Computed values

Within r2SCAN+rVV10, H4ZnO2F2 [C2/m] is found to have a unit cell volume (Z = 2) of 143.6 Å³ and a volume per atom of 7.977 Å³.
Within SevenNet-0+D3(BJ) (machine-learned potential), Ca3In4O9 [R32] is found to have a unit cell volume (hexagonal axes) of 672.3 Å³ and a number of formula units Z of 3.
Within AM05, TaAl2 [P4/mmm] is found to have a unit-cell volume of 62.50 Å³ and a number of atoms in the cell of 3.
ZrSe2Br2 [C2/m] was studied in r2SCAN+D3(BJ), where its cell volume equals 551.5 Å³, its number of formula units Z equals 4 and its volume per atom equals 27.57 Å³.
Within vdW-DF-cx, GaAlB2N4 [Amm2] is found to have a unit cell volume (16 atoms) of 133.6 Å³ and a volume per atom of 8.349 Å³.
Within DFT (r2SCAN), LiMnGa4 [P4_2/mmc] is found to have a unit cell volume of 190.8 Å³ and a number of formula units Z of 2.
AlB2-type manganese diboride was studied in DFT (r2SCAN), where its conventional cell volume (3 atoms) equals 23.61 Å³ and its volume per atom equals 7.870 Å³.
fluorite-type silicon dioxide was studied in DFT (PBEsol), where its cell volume V (Z = 4) equals 94.02 Å³ and its volume per atom equals 7.835 Å³.
Within PBE+D3(BJ), AlBNAs [P-6m2] is found to have a conventional cell volume (Z = 1) of 60.72 Å³.
In3AlP2Sb2 [Cm] was studied in DFT (r2SCAN), where its unit cell volume equals 457.8 Å³ and its number of formula units Z equals 2.
Mo2AsP [Pmn2_1] was studied in SevenNet-0 (machine-learned potential), where its volume of the conventional unit cell equals 126.9 Å³ and its number of formula units Z equals 2.
Within r2SCAN+U, FeAlTiO5 [C2/m] is found to have a cell volume (Z = 4) of 348.2 Å³ and a volume per atom of 10.88 Å³.
Within vdW-DF3-opt2, Nb2WTe3S6 [Pmc21] is found to have a unit cell volume of 540.2 Å³, a number of formula units Z of 2 and a volume per atom of 22.51 Å³.
ferrous oxide [I4_1/acd] was studied in r2SCAN+U, where its conventional cell volume equals 329.9 Å³ and its number of atoms in the cell equals 32.
HfZrZnIn [I4/mmm] was studied in rMS-RPBEl, where its unit-cell volume equals 316.5 Å³ and its number of formula units Z equals 4.
Nb7V8O28(PO4) [P1] was studied in r2SCAN+U, where its cell volume V equals 518.9 Å³, its number of atoms in the cell equals 48 and its volume per atom equals 10.81 Å³.
Within PET-OMat-S (machine-learned potential), HfTaNbN3 [P3m1] is found to have a cell volume V of 67.11 Å³, a number of atoms in the cell of 6 and a volume per atom of 11.18 Å³.
Sc2AlB2 [Cmmm] was studied in DFT (r2SCAN), where its volume of the conventional unit cell (10 atoms) equals 134.8 Å³.
K3SeO4H [P-43m] was studied in DFT (PBEsol), where its cell volume V equals 172.4 Å³ and its number of formula units Z equals 1.
Within DFT (PBEsol), Rh4GaAlSn2 [Pmmm] is found to have a volume of the unit cell of 120.6 Å³, a number of formula units Z of 1 and a volume per atom of 15.08 Å³.
Within DFT (r2SCAN), InMo3Se4 [P-1] is found to have a unit cell volume (Z = 2) of 346.9 Å³.
selenium [Pm-3m] was studied in MACE-MPA-0 (machine-learned potential), where its unit cell volume (1 atom) equals 23.45 Å³ and its volume per atom equals 23.45 Å³.
Within DFT (PBEsol), Nb3Ge2Sn [P3m1] is found to have a unit cell volume (12 atoms) of 253.0 Å³.
CdSbO3 [R3] was studied in TM, where its conventional cell volume (hexagonal axes, 30 atoms) equals 405.6 Å³.
(HF)3(NF3) [R3] was studied in r2SCAN+D3, where its conventional cell volume (hexagonal axes) equals 336.3 Å³, its number of atoms in the cell equals 30 and its volume per atom equals 11.21 Å³.
Within DFT (r2SCAN), Mn2NbGa [Cmcm] is found to have a unit cell volume (Z = 4) of 243.4 Å³ and a volume per atom of 15.21 Å³.
Within DFT (r2SCAN), BaCuSeF [P4/nmm] is found to have a unit cell volume (8 atoms) of 163.4 Å³.
Within DFT (PBEsol), TiWSi4 [Amm2] is found to have a cell volume V of 165.4 Å³ and a number of atoms in the cell of 12.
Nb2WVO8 [Cmm2] was studied in DFT (r2SCAN) (remark: not the ground state), where its conventional cell volume equals 269.3 Å³ and its number of formula units Z equals 2.
Within PET-MAD-S 1.6+D3(BJ) (machine-learned potential), Mo2S3Se [P2_1/m] is found to have a unit cell volume of 223.5 Å³, a number of formula units Z of 2 and a volume per atom of 18.62 Å³.
Rb2BaSrBr6 [P2_1/c] was studied in r2SCAN+rVV10, where its volume of the conventional unit cell equals 786.6 Å³ and its number of formula units Z equals 2.
Within vdW-DF-cx, double perovskite lanthanum magnesium titanate is found to have a volume of the unit cell (20 atoms) of 242.2 Å³.